{"compound": "BaZr(BO3)2", "space_group": "R-3", "method": "PET-OMAD", "thermal pressure coefficient at 300 K from a machine-learning potential [MPa/K]": 2.25}
{"compound": "Yb2NiAg2Zn4", "space_group": "Cm", "method": "PET-OMat", "thermal pressure coefficient at 300 K from a machine-learning potential [MPa/K]": 4.86}
{"compound": "CsCaOs4P4", "space_group": "P4/mmm", "method": "PET-OMAD", "thermal pressure coefficient at 300 K from a machine-learning potential [MPa/K]": 2.14}
{"compound": "SrBrCl", "space_group": "P-62m", "method": "PET-OMAD", "thermal pressure coefficient at 300 K from a machine-learning potential [MPa/K]": 3.17}
{"compound": "PaTc2Si", "space_group": "Fm-3m", "method": "PET-OMat", "thermal pressure coefficient at 300 K from a machine-learning potential [MPa/K]": 6.07}
{"compound": "Y2CoCH2", "space_group": "Immm", "method": "PET-OMat", "thermal pressure coefficient at 300 K from a machine-learning potential [MPa/K]": 2.99}